{"compound": "TiCo3Pt5", "space_group": "Imm2", "method": "r2SCAN", "cell volume (18 atoms) [Å³]": 252.7}
{"compound": "Ti2Sn", "space_group": "Cmcm", "method": "PBEsol", "cell volume (Z = 4) [Å³]": 213.7}
{"compound": "Mo2NbTi", "space_group": "Imm2", "method": "PBEsol", "cell volume (Z = 2) [Å³]": 127.1, "volume per atom [Å³]": 15.89}
{"compound": "Br6CsU", "space_group": "R-3m", "method": "r2SCAN+U", "cell volume (hexagonal axes, 24 atoms) [Å³]": 1027}